First-principles data

crystal & symmetry & theory & interband ε$_{2}$ at 3 eV & interband ε$_{2}$ at 5 eV \\
\hline
Ga$_{3}$Pt$_{4}$RhLa$_{2}$ & P$\bar{4}$m2 & r2SCAN & 10 & 8.9 \\